Calculated properties

We ran DFT-r2SCAN on Ba1 O6 Pt1 Te1 in No. 149 and found that its frequency of the strongest IR mode is 495 1/cm, its intensity of the strongest infrared line is 2763 km/mol, its infrared intensity sum is 4607 km/mol and its largest ω_LO among the polar modes is 676 1/cm.
We ran r²SCAN+rVV10 and r²SCAN on kaolinite Al2Si2O5(OH)4 and found that its frequency of the strongest IR mode is 3814 1/cm, its intensity of the strongest infrared line is 1224 km/mol, its infrared intensity sum is 11464 km/mol and its largest ω_LO among the polar modes is 3838 1/cm.
When Cu2 S4 Ti1 Zn1 in No. 121 is calculated with DFT-r2SCAN, the frequency of the strongest IR mode is 400 1/cm, the intensity of the strongest infrared line is 1387 km/mol, the infrared intensity sum is 2921 km/mol and the largest ω_LO among the polar modes is 440 1/cm.
We ran r²SCAN+U and HSE06 on Hg1 O14 P4 V2 in No. 2 and found that its frequency of the strongest IR mode is 1019 1/cm, its intensity of the strongest infrared line is 2755 km/mol, its infrared intensity sum is 19472 km/mol and its largest ω_LO among the polar modes is 1311 1/cm.
When K2Mg(SO4)2·6H2O in P21/c is calculated with DFT-r2SCAN, the frequency of the strongest IR mode is 3298 1/cm, the intensity of the strongest infrared line is 3734 km/mol, the infrared intensity sum is 27708 km/mol and the largest ω_LO among the polar modes is 3528 1/cm.
We ran DFT-r2SCAN on Be1 N2 Sn1 in No. 33 and found that its frequency of the strongest IR mode is 690 1/cm, its intensity of the strongest infrared line is 882 km/mol, its infrared intensity sum is 4228 km/mol and its largest ω_LO among the polar modes is 831 1/cm.
We ran DFT-r2SCAN on Fe2 S3 Se1 in No. 6 and found that its frequency of the strongest IR mode is 394 1/cm, its intensity of the strongest infrared line is 596 km/mol, its infrared intensity sum is 2615 km/mol and its largest ω_LO among the polar modes is 448 1/cm.
We ran r²SCAN+U and HSE06 on Cr1 F4 Sr1 in No. 140 and found that its frequency of the strongest IR mode is 467 1/cm, its intensity of the strongest infrared line is 363 km/mol, its infrared intensity sum is 1340 km/mol and its largest ω_LO among the polar modes is 570 1/cm.
When AgZrF5 in Immm is calculated with DFT-r2SCAN, the frequency of the strongest IR mode is 533 1/cm, the intensity of the strongest infrared line is 807 km/mol, the infrared intensity sum is 2494 km/mol and the largest ω_LO among the polar modes is 655 1/cm.
When Ga2 Mn1 O8 W1 in No. 65 is calculated with r²SCAN+U and HSE06, the frequency of the strongest IR mode is 552 1/cm, the intensity of the strongest infrared line is 3664 km/mol, the infrared intensity sum is 15852 km/mol and the largest ω_LO among the polar modes is 840 1/cm.
We ran r²SCAN+U and HSE06 on Ca3 Fe1 O6 Rh1 in No. 167 and found that its frequency of the strongest IR mode is 280 1/cm, its intensity of the strongest infrared line is 1517 km/mol, its infrared intensity sum is 7685 km/mol and its largest ω_LO among the polar modes is 685 1/cm.
When Lu1 Mn2 O5 in No. 55 is calculated with r²SCAN+U and HSE06, the frequency of the strongest IR mode is 463 1/cm, the intensity of the strongest infrared line is 1953 km/mol, the infrared intensity sum is 6773 km/mol and the largest ω_LO among the polar modes is 741 1/cm.
We ran DFT-r2SCAN on Na2 O2 Pt1 in No. 71 and found that its frequency of the strongest IR mode is 499 1/cm, its intensity of the strongest infrared line is 1138 km/mol, its infrared intensity sum is 1861 km/mol and its largest ω_LO among the polar modes is 643 1/cm.
We ran r²SCAN+U and HSE06 on manganese(IV) selenite (Mn(SeO3)2) in No. 14 and found that its frequency of the strongest IR mode is 627 1/cm, its intensity of the strongest infrared line is 1591 km/mol, its infrared intensity sum is 9281 km/mol and its largest ω_LO among the polar modes is 824 1/cm.
We ran r²SCAN+U and HSE06 on sodium manganese carbonophosphate (Na3Mn(CO3)(PO4)) in No. 11 and found that its frequency of the strongest IR mode is 1525 1/cm, its intensity of the strongest infrared line is 1146 km/mol, its infrared intensity sum is 6809 km/mol and its largest ω_LO among the polar modes is 1581 1/cm.
When BaAl2Te4 in P4/nbm is calculated with r²SCAN+rVV10 and r²SCAN, the frequency of the strongest IR mode is 286 1/cm, the intensity of the strongest infrared line is 944 km/mol, the infrared intensity sum is 1822 km/mol and the largest ω_LO among the polar modes is 367 1/cm.
We ran r²SCAN and HSE06 on Mg1 O20 Ru4 Sr10 in No. 87 and found that its frequency of the strongest IR mode is 656 1/cm, its intensity of the strongest infrared line is 12280 km/mol, its infrared intensity sum is 53521 km/mol and its largest ω_LO among the polar modes is 770 1/cm.
When holmium aluminate (HoAlO3) in No. 62 is calculated with DFT-r2SCAN, the frequency of the strongest IR mode is 448 1/cm, the intensity of the strongest infrared line is 701 km/mol, the infrared intensity sum is 4079 km/mol and the largest ω_LO among the polar modes is 763 1/cm.
We ran r²SCAN+U and HSE06 on low-temperature 2H-barium manganite and found that its frequency of the strongest IR mode is 386 1/cm, its intensity of the strongest infrared line is 1740 km/mol, its infrared intensity sum is 3761 km/mol and its largest ω_LO among the polar modes is 689 1/cm.
When Ga2 Si1 Te1 in No. 122 is calculated with r²SCAN+rVV10 and r²SCAN, the frequency of the strongest IR mode is 166 1/cm, the intensity of the strongest infrared line is 157 km/mol, the infrared intensity sum is 585 km/mol and the largest ω_LO among the polar modes is 416 1/cm.
When As3 O13 Sr5 in No. 176 is calculated with r²SCAN and HSE06, the frequency of the strongest IR mode is 803 1/cm, the intensity of the strongest infrared line is 2522 km/mol, the infrared intensity sum is 9594 km/mol and the largest ω_LO among the polar modes is 875 1/cm.
When Ag1 Al1 Ge1 O4 in No. 82 is calculated with DFT-r2SCAN, the frequency of the strongest IR mode is 848 1/cm, the intensity of the strongest infrared line is 1319 km/mol, the infrared intensity sum is 3919 km/mol and the largest ω_LO among the polar modes is 924 1/cm.
We ran r²SCAN+U and HSE06 on As2 Hf1 Mn1 O8 in No. 119 and found that its frequency of the strongest IR mode is 783 1/cm, its intensity of the strongest infrared line is 3225 km/mol, its infrared intensity sum is 8651 km/mol and its largest ω_LO among the polar modes is 941 1/cm.
We ran r²SCAN+rVV10 and r²SCAN on As1 F1 O1 in No. 4 and found that its frequency of the strongest IR mode is 614 1/cm, its intensity of the strongest infrared line is 566 km/mol, its infrared intensity sum is 1397 km/mol and its largest ω_LO among the polar modes is 846 1/cm.
When Ca1 Hf1 O6 Te1 in No. 163 is calculated with DFT-r2SCAN, the frequency of the strongest IR mode is 455 1/cm, the intensity of the strongest infrared line is 2289 km/mol, the infrared intensity sum is 6541 km/mol and the largest ω_LO among the polar modes is 725 1/cm.
We ran DFT-r2SCAN on Ba1 O9 Te1 W2 in No. 4 and found that its frequency of the strongest IR mode is 585 1/cm, its intensity of the strongest infrared line is 1144 km/mol, its infrared intensity sum is 11572 km/mol and its largest ω_LO among the polar modes is 954 1/cm.
When In7 Te10 in No. 155 is calculated with r²SCAN+rVV10 and r²SCAN, the frequency of the strongest IR mode is 141 1/cm, the intensity of the strongest infrared line is 302 km/mol, the infrared intensity sum is 2101 km/mol and the largest ω_LO among the polar modes is 198 1/cm.
When NH4NiPO4·H2O in No. 31 is calculated with r²SCAN+U+rVV10 and HSE06, the frequency of the strongest IR mode is 2924 1/cm, the intensity of the strongest infrared line is 1910 km/mol, the infrared intensity sum is 12401 km/mol and the largest ω_LO among the polar modes is 3584 1/cm.
When Dy3NS3 in Pnma is calculated with DFT-r2SCAN, the frequency of the strongest IR mode is 190 1/cm, the intensity of the strongest infrared line is 921 km/mol, the infrared intensity sum is 5537 km/mol and the largest ω_LO among the polar modes is 630 1/cm.
When Al3BC in P63/mmc is calculated with DFT-r2SCAN, the frequency of the strongest IR mode is 608 1/cm, the intensity of the strongest infrared line is 3730 km/mol, the infrared intensity sum is 9451 km/mol and the largest ω_LO among the polar modes is 831 1/cm.
When Bi1 F5 Ni1 in No. 15 is calculated with r²SCAN+U and HSE06, the frequency of the strongest IR mode is 412 1/cm, the intensity of the strongest infrared line is 895 km/mol, the infrared intensity sum is 2444 km/mol and the largest ω_LO among the polar modes is 582 1/cm.
We ran r²SCAN+rVV10 and r²SCAN on F2 Ge1 O1 in No. 52 and found that its frequency of the strongest IR mode is 818 1/cm, its intensity of the strongest infrared line is 323 km/mol, its infrared intensity sum is 1045 km/mol and its largest ω_LO among the polar modes is 916 1/cm.